{"compound": "CaRuB4", "space_group": "Pbam", "method": "r2SCAN meta-GGA", "field gradient Vzz (Ca) [×10²¹ V/m²]": -0.91, "field gradient's asymmetry (Ca)": 0.85, "quadrupole coupling size (Ca) [MHz]": 0.894, "highest NQR line (Ca) [MHz]": 0.177, "field gradient Vzz (Ru) [×10²¹ V/m²]": -1.99, "field gradient's asymmetry (Ru)": 0.92}
{"compound": "K2VO2F3", "space_group": "Pnma", "method": "r2SCAN meta-GGA", "field gradient Vzz (V) [×10²¹ V/m²]": -5.62, "field gradient's asymmetry (V)": 0.21, "quadrupole coupling size (V) [MHz]": 7.07, "highest NQR line (V) [MHz]": 1.51, "field gradient Vzz (O) [×10²¹ V/m²]": 4.05, "field gradient's asymmetry (O)": 0.83}
{"compound": "Sr2IrBiN", "space_group": "P4/mmm", "method": "r2SCAN+rVV10", "field gradient Vzz (Sr) [×10²¹ V/m²]": -2.99, "field gradient's asymmetry (Sr)": 0.92, "quadrupole coupling size (Sr) [MHz]": 22.0, "highest NQR line (Sr) [MHz]": 3.41, "field gradient Vzz (Bi) [×10²¹ V/m²]": 72.5, "field gradient's asymmetry (Bi)": 0.00}
{"compound": "Cs2K3TlCl6", "space_group": "C2/m", "method": "r2SCAN+rVV10", "field gradient Vzz (Cs) [×10²¹ V/m²]": -4.76, "field gradient's asymmetry (Cs)": 0.41, "quadrupole coupling size (Cs) [MHz]": 0.395, "highest NQR line (Cs) [MHz]": 0.083, "field gradient Vzz (Tl) [×10²¹ V/m²]": -3.06, "field gradient's asymmetry (Tl)": 0.59}
{"compound": "Ca3Zn4Al2", "space_group": "C2/m", "method": "r2SCAN meta-GGA", "field gradient Vzz (Al) [×10²¹ V/m²]": 2.55, "field gradient's asymmetry (Al)": 0.66, "quadrupole coupling size (Al) [MHz]": 9.04, "highest NQR line (Al) [MHz]": 2.53}
{"compound": "Ti6TaIr5", "space_group": "Cmmm", "method": "r2SCAN meta-GGA", "field gradient Vzz (Ta) [×10²¹ V/m²]": 9.93, "field gradient's asymmetry (Ta)": 0.32, "quadrupole coupling size (Ta) [MHz]": 761, "highest NQR line (Ta) [MHz]": 161}
{"compound": "NdCoAsO", "space_group": "P4/nmm", "method": "r2SCAN meta-GGA", "field gradient Vzz (Co) [×10²¹ V/m²]": -3.29, "field gradient's asymmetry (Co)": 0.00, "quadrupole coupling size (Co) [MHz]": 33.4, "highest NQR line (Co) [MHz]": 7.16, "field gradient Vzz (As) [×10²¹ V/m²]": -0.38, "field gradient's asymmetry (As)": 0.00}
{"compound": "Tl2Sr3Cl8", "space_group": "C2/m", "method": "r2SCAN+rVV10", "field gradient Vzz (Tl) [×10²¹ V/m²]": -2.65, "field gradient's asymmetry (Tl)": 0.68}
{"compound": "Li4Sc3NpSe8", "space_group": "R-3m", "method": "r2SCAN meta-GGA", "field gradient Vzz (Sc) [×10²¹ V/m²]": 0.48, "field gradient's asymmetry (Sc)": 0.98, "quadrupole coupling size (Sc) [MHz]": 2.54, "highest NQR line (Sc) [MHz]": 0.487}
{"compound": "Ca2AgAu3Ga4", "space_group": "P-4m2", "method": "r2SCAN meta-GGA", "field gradient Vzz (Ca) [×10²¹ V/m²]": 1.07, "field gradient's asymmetry (Ca)": 0.02, "quadrupole coupling size (Ca) [MHz]": 1.06, "highest NQR line (Ca) [MHz]": 0.227, "field gradient Vzz (Ag) [×10²¹ V/m²]": 2.43, "field gradient's asymmetry (Ag)": 0.00}
{"compound": "NH4H2PO4", "space_group": "P212121", "method": "r2SCAN+rVV10", "field gradient Vzz (N) [×10²¹ V/m²]": 0.65, "field gradient's asymmetry (N)": 0.84, "quadrupole coupling size (N) [MHz]": 0.322, "highest NQR line (N) [MHz]": 0.309, "field gradient Vzz (P) [×10²¹ V/m²]": -3.71, "field gradient's asymmetry (P)": 0.79}
{"compound": "MgTe", "space_group": "R-3m", "method": "r2SCAN+rVV10", "field gradient Vzz (Mg) [×10²¹ V/m²]": 0.44, "field gradient's asymmetry (Mg)": 0.00, "quadrupole coupling size (Mg) [MHz]": 2.13, "highest NQR line (Mg) [MHz]": 0.640, "field gradient Vzz (Te) [×10²¹ V/m²]": -2.15, "field gradient's asymmetry (Te)": 0.00}
{"compound": "C11H13NO", "space_group": "P2_1", "method": "r2SCAN+rVV10", "field gradient Vzz (O) [×10²¹ V/m²]": 17.5, "field gradient's asymmetry (O)": 0.78, "quadrupole coupling size (O) [MHz]": 10.8, "highest NQR line (O) [MHz]": 2.98, "field gradient Vzz (N) [×10²¹ V/m²]": -6.80, "field gradient's asymmetry (N)": 0.12}
{"compound": "Mn6Ge2CN", "space_group": "P-4m2", "method": "r2SCAN meta-GGA", "field gradient Vzz (N) [×10²¹ V/m²]": -0.63, "field gradient's asymmetry (N)": 0.00, "quadrupole coupling size (N) [MHz]": 0.310, "highest NQR line (N) [MHz]": 0.232}
{"compound": "La3PdGa3Ge2", "space_group": "P-62m", "method": "r2SCAN meta-GGA", "field gradient Vzz (La) [×10²¹ V/m²]": 5.13, "field gradient's asymmetry (La)": 0.66, "quadrupole coupling size (La) [MHz]": 25.6, "highest NQR line (La) [MHz]": 5.23, "field gradient Vzz (Pd) [×10²¹ V/m²]": -1.96, "field gradient's asymmetry (Pd)": 0.00}
{"compound": "Sr8As5Te", "space_group": "I-4", "method": "r2SCAN+rVV10", "field gradient Vzz (Te) [×10²¹ V/m²]": 5.03, "field gradient's asymmetry (Te)": 0.00}
{"compound": "AgInF6", "space_group": "R-3", "method": "r2SCAN meta-GGA", "field gradient Vzz (F) [×10²¹ V/m²]": 15.7, "field gradient's asymmetry (F)": 0.38}
{"compound": "Ti10BSb6", "space_group": "P-31m", "method": "r2SCAN meta-GGA", "field gradient Vzz (B) [×10²¹ V/m²]": -0.29, "field gradient's asymmetry (B)": 0.00, "quadrupole coupling size (B) [MHz]": 0.280, "highest NQR line (B) [MHz]": 0.140, "field gradient Vzz (Sb) [×10²¹ V/m²]": -14.0, "field gradient's asymmetry (Sb)": 0.86}
{"compound": "CsKSnI4", "space_group": "I4mm", "method": "r2SCAN+rVV10", "field gradient Vzz (Cs) [×10²¹ V/m²]": -2.26, "field gradient's asymmetry (Cs)": 0.00, "quadrupole coupling size (Cs) [MHz]": 0.187, "highest NQR line (Cs) [MHz]": 0.040, "field gradient Vzz (K) [×10²¹ V/m²]": -0.80, "field gradient's asymmetry (K)": 0.00}
{"compound": "KScPuCl6", "space_group": "P-31c", "method": "r2SCAN+U", "field gradient Vzz (K) [×10²¹ V/m²]": -0.182, "field gradient's asymmetry (K)": 0.13, "quadrupole coupling size (K) [MHz]": 0.265, "highest NQR line (K) [MHz]": 0.133, "field gradient Vzz (Sc) [×10²¹ V/m²]": -0.81, "field gradient's asymmetry (Sc)": 0.33}
{"compound": "RhPdAl2", "space_group": "P4/mmm", "method": "r2SCAN meta-GGA", "field gradient Vzz (Al) [×10²¹ V/m²]": -0.24, "field gradient's asymmetry (Al)": 0.00, "quadrupole coupling size (Al) [MHz]": 0.860, "highest NQR line (Al) [MHz]": 0.258}
{"compound": "Cs2SnP2", "space_group": "Ibam", "method": "r2SCAN+rVV10", "field gradient Vzz (Cs) [×10²¹ V/m²]": 7.37, "field gradient's asymmetry (Cs)": 0.92, "quadrupole coupling size (Cs) [MHz]": 0.611, "highest NQR line (Cs) [MHz]": 0.119, "field gradient Vzz (Sn) [×10²¹ V/m²]": -2.00, "field gradient's asymmetry (Sn)": 0.03}
{"compound": "PdZrF6", "space_group": "Fm-3m", "method": "r2SCAN meta-GGA", "field gradient Vzz (Pd) [×10²¹ V/m²]": 0.00, "field gradient Vzz (Zr) [×10²¹ V/m²]": -0.058, "field gradient's asymmetry (Zr)": 0.00, "quadrupole coupling size (Zr) [MHz]": 0.246, "highest NQR line (Zr) [MHz]": 0.074, "field gradient Vzz (F) [×10²¹ V/m²]": 9.05}
{"compound": "Sr3Ag2Sc2O5S2", "space_group": "I4/mmm", "method": "r2SCAN meta-GGA", "field gradient Vzz (S) [×10²¹ V/m²]": 4.26, "field gradient's asymmetry (S)": 0.00, "quadrupole coupling size (S) [MHz]": 7.15, "highest NQR line (S) [MHz]": 3.58}